{"compound": "orthorhombic InIrLa2", "space_group": "Cmcm, no. 63", "method": "r²SCAN", "bulk modulus K [GPa]": 56}
{"compound": "Li3AsO4", "space_group": "Pmn21", "method": "r2SCAN shifted to the HSE06 gap", "direct absorption edge (α = 1 μm⁻¹) [eV]": 6.78, "calculated optical absorption onset relative to Eg [eV]": 0.28, "direct absorption edge (α = 10 μm⁻¹) [eV]": 7.12, "direct contribution to the absorption coefficient at 589 nm [per μm]": 0.00, "ideal solar cell efficiency η (thickness L = 0.5 μm, direct absorption) [%]": 0.0}